With r2SCAN + SOC, we obtain for electrons as charge carriers in Mg<sub>2</sub>BiYO<sub>6</sub> (space group R3) a thermopower S with 1e+18 carriers/cm³ at 600 K of -514 uV/K, a thermopower S with 1e+19 carriers/cm³ at 600 K of -318 uV/K, a thermopower S with 1e+20 carriers/cm³ at 600 K of -142 uV/K and a thermopower S with 1e+21 carriers/cm³ at 600 K of -36 uV/K.
Calculations on holes in Ge7Si25 (space group P1) with HSE06 + SOC yield a thermopower S with 1e+18 carriers/cm³ at 600 K of 560 uV/K, a thermopower S with 1e+19 carriers/cm³ at 600 K of 363 uV/K, a thermopower S with 1e+20 carriers/cm³ at 600 K of 183 uV/K and a thermopower S with 1e+21 carriers/cm³ at 600 K of 63 uV/K.
Calculations on electrons as charge carriers in silver lanthanum molybdate (space group I-4) with r2SCAN + SOC yield a thermopower S with 1e+18 carriers/cm³ at 600 K of -700 uV/K, a thermopower S with 1e+19 carriers/cm³ at 600 K of -501 uV/K, a thermopower S with 1e+20 carriers/cm³ at 600 K of -304 uV/K and a thermopower S with 1e+21 carriers/cm³ at 600 K of -115 uV/K.
With r2SCAN + SOC, we obtain for p-type conduction in rhombohedral bismuth iodide a thermopower S with 1e+18 carriers/cm³ at 600 K of 731 uV/K, a thermopower S with 1e+19 carriers/cm³ at 600 K of 533 uV/K, a thermopower S with 1e+20 carriers/cm³ at 600 K of 335 uV/K and a thermopower S with 1e+21 carriers/cm³ at 600 K of 138 uV/K.
With HSE06 + SOC, we obtain for electrons as charge carriers in Ca<sub>2</sub>Sr<sub>3</sub>Si<sub>2</sub>N<sub>6</sub> (space group C2/c) a thermopower S with 1e+18 carriers/cm³ at 600 K of -479 uV/K, a thermopower S with 1e+19 carriers/cm³ at 600 K of -284 uV/K and a thermopower S with 1e+20 carriers/cm³ at 600 K of -115 uV/K.
Calculations on electrons as charge carriers in NbScS<sub>4</sub> (space group C2/m) with r2SCAN + SOC (remark: The undoped crystal's own electrons and holes change the coefficient by 10 μV/K or more up to 10¹⁹ per cm³ at 300 K, up to 10²⁰ at 600 K and up to 10²⁰ at 900 K, and the second set's often at heavier doping and lower temperature too. Those values hang on the gap, and on giving electrons and holes the same relaxation time. r2SCAN usually makes a gap too narrow. HSE06 gives these bands a gap of 0.32 eV) yield a thermopower S with 1e+18 carriers/cm³ at 600 K of -24 uV/K, a thermopower S with 1e+19 carriers/cm³ at 600 K of -34 uV/K, a thermopower S with 1e+20 carriers/cm³ at 600 K of -105 uV/K and a thermopower S with 1e+21 carriers/cm³ at 600 K of -68 uV/K.
With HSE06 + SOC, we obtain for p-type conduction in Zn<sub>4</sub>RbP<sub>3</sub> (space group P4/mmm) a thermopower S with 1e+18 carriers/cm³ at 600 K of 666 uV/K, a thermopower S with 1e+19 carriers/cm³ at 600 K of 468 uV/K, a thermopower S with 1e+20 carriers/cm³ at 600 K of 273 uV/K and a thermopower S with 1e+21 carriers/cm³ at 600 K of 99 uV/K.
Calculations on holes in CaAuScSe3 (space group P21/m) with r2SCAN + SOC (remark: The undoped crystal's own electrons and holes change the coefficient by 10 μV/K or more up to 10¹⁹ per cm³ at 300 K, up to 10²⁰ at 600 K and up to 10²⁰ at 900 K, and the second set's often at heavier doping and lower temperature too. Those values hang on the gap, and on giving electrons and holes the same relaxation time. r2SCAN usually makes a gap too narrow. HSE06 gives these bands a gap of 0.18 eV) yield a thermopower S with 1e+18 carriers/cm³ at 600 K of 17 uV/K, a thermopower S with 1e+19 carriers/cm³ at 600 K of 29 uV/K, a thermopower S with 1e+20 carriers/cm³ at 600 K of 91 uV/K and a thermopower S with 1e+21 carriers/cm³ at 600 K of 10 uV/K.